First-principles data

| Formula | Symmetry | Method | Result |
|---|---|---|---|
| cubic VTaTl₆S₈ | P4̄3m, No. 215 | r2SCAN+rVV10 shifted to the HSE06 gap | optical absorption edge at 10 μm⁻¹ (direct transitions only) 3.12 eV; direct absorption coefficient at 589 nm 0.00 per μm; maximum theoretical PV efficiency for a 0.5-micrometer-thick absorber (direct absorption only) 7.4 % |
| orthorhombic FeCl₂F₂ | Cmmm, No. 65 | r2SCAN+U+rVV10 shifted to the HSE06 gap | optical absorption edge at 10 μm⁻¹ (direct transitions only) 1.82 eV; maximum theoretical PV efficiency for a 0.5-micrometer-thick absorber (direct absorption only) 26.1 % |